DFT results

compound  symmetry  case  theory  remark  result
bismuth selenite  No. 14  F substitutional on O, Wyckoff 4e, x = 0.06, y = 0.05, z = 0.43  r2SCAN with HSE06 band edges  -  unpaired-spin count for q = +1 0.00; unpaired-spin count for q = 0 1; unpaired-spin count for q = -1 0.00
AgZn2AlSe4  No. 121  Mn substitutional on Zn  r2SCAN with HSE06 band edges  further charges may be stable  unpaired-spin count for q = 0 5
AgNiSbS3  No. 19  Te substitutional on Sb  r2SCAN with HSE06 band edges  -  unpaired-spin count for q = +1 0.00; unpaired-spin count for q = 0 1
MgHgZn2Se4  No. 121  Mg vacancy  r2SCAN+rVV10 with HSE06 band edges  further charges may be stable  unpaired-spin count for q = +2 0.00; unpaired-spin count for q = 0 0.00; unpaired-spin count for q = -1 1; unpaired-spin count for q = -2 0.00
double perovskite calcium magnesium tungstate  -  Mg vacancy  r2SCAN with HSE06 band edges  further charges may be stable  unpaired-spin count for q = +4 0.00; unpaired-spin count for q = +2 0.00; unpaired-spin count for q = -1 1; unpaired-spin count for q = -2 0.00
ordered Cd0.5Zn0.5Te  No. 8  antisite Te on the Zn sublattice, 2a site at (0.49, 0, 0.49)  r2SCAN+rVV10 with HSE06 band edges  -  unpaired-spin count for q = +2 0.00; unpaired-spin count for q = +1 1; unpaired-spin count for q = 0 0.00; unpaired-spin count for q = -1 1; unpaired-spin count for q = -2 0.00
Mg3WO6  No. 148  W vacancy, crystallographic site 3b, atomic coordinates (0, 0, 0.5)  r2SCAN with HSE06 band edges  -  unpaired-spin count for q = -4 2; unpaired-spin count for q = -5 1; unpaired-spin count for q = -6 0.00
Mg2OSe  No. 59  N substitutional on Se  r2SCAN with HSE06 band edges  further charges may be stable  unpaired-spin count for q = 0 1; unpaired-spin count for q = -1 0.00
Mg5SeS4  I4/mmm  Al on Mg's site, site 4e at 0 0 0.2  r2SCAN with HSE06 band edges  further charges may be stable  unpaired-spin count for q = +1 0.00; unpaired-spin count for q = 0 1
germanium(IV) sulfide  No. 122  S vacancy  r2SCAN with HSE06 band edges  -  unpaired-spin count for q = +2 0.00; unpaired-spin count for q = 0 0.00; unpaired-spin count for q = -1 1; unpaired-spin count for q = -2 0.00
C16H12K2O6  P21/c  N on O's site, site 4e at 0.42 0.24 0.42  r2SCAN+rVV10 with HSE06 band edges  -  unpaired-spin count for q = 0 1; unpaired-spin count for q = -1 0.00
TiGeO4  No. 65  antisite Ti on the Ge sublattice  r2SCAN with HSE06 band edges  -  unpaired-spin count for q = +1 1; unpaired-spin count for q = 0 0.00